Task: estimate the DFT-PBEsol result for In3Ga3P2As4 (space group P3m1).
Answer: cell volume V 294.2 Å³, number of atoms in the cell 12 and volume per atom 24.52 Å³

Task: estimate the DFT-PBEsol result for LaLu5IrTe2 (space group Amm2).
Answer: unit cell volume (18 atoms) 452.4 Å³

Q: What does DFT-PBEsol give for Nb4CoNi7 (space group P-3m1)?
A: The volume of the conventional unit cell (12 atoms) is 149.3 Å³.

Q: What does vdW-DF3-opt2 give for Mg2NaAlTe4 (space group I-42m)?
A: The cell volume V is 542.8 Å³, the number of formula units Z is 2 and the volume per atom is 33.93 Å³.

Task: estimate the mBEEF result for TaS2F (space group Imma).
Answer: cell volume V 367.6 Å³ and number of formula units Z 4

Task: estimate the DFT-PBEsol result for MgHfF6 (space group Fm-3m).
Answer: unit cell volume 506.1 Å³ and number of atoms in the cell 32

Task: estimate the DFT-r2SCAN result for Ni5Pt6Ga (space group Cmmm).
Answer: unit cell volume (24 atoms) 320.2 Å³

Task: estimate the r2SCAN+rVV10 result for SrGaGeH (space group P3m1).
Answer: cell volume (Z = 1) 75.56 Å³

Q: What does DFT-PBEsol give for TlBi (space group I4/m)?
A: The unit-cell volume (16 atoms) is 499.2 Å³.

Q: What does DFT-PBEsol give for MnP-type NiGe?
A: The cell volume is 104.6 Å³ and the number of atoms in the cell is 8.

Task: estimate the MACE-MPA-0 (machine-learned potential) result for pyrochlore Lu2Ge2O7 (space group Fd-3m).
Answer: cell volume V 967.9 Å³, number of formula units Z 8 and volume per atom 11.00 Å³

Q: What does B3LYP give for cubic GeTe?
A: The cell volume is 230.9 Å³ and the number of formula units Z is 4.

Q: What does DFT-PBE give for Ag2S (space group Pn-3m) (remark: doubtful)?
A: The unit cell volume (6 atoms) is 161.0 Å³.

Q: What does PET-OMat-S+D3(BJ) (machine-learned potential) give for HfSnS4 (space group P3m1)?
A: The unit-cell volume (Z = 1) is 133.4 Å³.

Q: What does DFT-HSE06 give for TiVZn4 (space group P4/mmm)?
A: The unit cell volume (6 atoms) is 86.33 Å³.

Q: What does DFT-r2SCAN give for CdSn3Te4 (space group P4/mmm)?
A: The volume of the conventional unit cell (8 atoms) is 249.3 Å³.

Q: What does DFT-r2SCAN give for ScMgGa2 (space group P4/mmm)?
A: The unit cell volume (4 atoms) is 71.80 Å³ and the volume per atom is 17.95 Å³.

Q: What does DFT-PBE give for Ta3Se3S (space group Cm)?
A: The cell volume V is 268.4 Å³ and the number of atoms in the cell is 14.

Task: estimate the DFT-r2SCAN result for Y2ScInN4 (space group R3m).
Answer: volume of the conventional unit cell (hexagonal axes) 319.3 Å³ and number of formula units Z 3

Q: What does DFT-HSE06 give for Nb3Si (space group I-4)?
A: The unit-cell volume is 539.6 Å³ and the number of atoms in the cell is 32.

Q: What does DFT-r2SCAN give for Mg3TeO6 (space group R-3)?
A: The volume of the unit cell (hexagonal axes, Z = 6) is 661.2 Å³ and the volume per atom is 11.02 Å³.

Q: What does DFT-r2SCAN give for Al3SbAs2 (space group I-4m2)?
A: The conventional cell volume is 299.7 Å³ and the number of formula units Z is 2.

Task: estimate the DFT-PBE result for L12 LaSn3 (space group Pm-3m).
Answer: unit cell volume (Z = 1) 111.8 Å³ and volume per atom 27.96 Å³

Q: What does vdW-DF-cx give for Hf2ZrTiO8 (space group Pmm2)?
A: The unit-cell volume is 236.7 Å³ and the number of formula units Z is 1.

Task: estimate the DFT-PBEsol result for BaZnOSe (space group Cmcm).
Answer: volume of the conventional unit cell (Z = 4) 323.8 Å³ and volume per atom 20.24 Å³

Q: What does r2SCAN+D3(BJ) give for AlTaSeS3 (space group C2/m)?
A: The unit cell volume is 502.4 Å³, the number of formula units Z is 4 and the volume per atom is 20.93 Å³.

Task: estimate the PET-OMAD-S (machine-learned potential) result for Li2AlGaC2 (space group P-4m2).
Answer: volume of the unit cell 59.47 Å³, number of atoms in the cell 6 and volume per atom 9.912 Å³

Q: What does DFT (LDA) give for Cu2PdSn (space group Fm-3m)?
A: The unit cell volume is 225.6 Å³ and the number of formula units Z is 4.

Task: estimate the DFT-r2SCAN result for K2PdH2 (space group Fdd2).
Answer: unit-cell volume 958.0 Å³ and number of formula units Z 8

Q: What does DFT-PBE give for wurtzite AlN (space group P63mc)?
A: The cell volume (4 atoms) is 42.67 Å³.

Task: estimate the DFT-r2SCAN result for La2MnIrN4 (space group P2_1/c).
Answer: unit cell volume 462.4 Å³ and number of atoms in the cell 32

Task: estimate the DFT-r2SCAN result for HfZr7C4As (space group R3m).
Answer: unit cell volume (hexagonal axes) 690.2 Å³ and number of atoms in the cell 39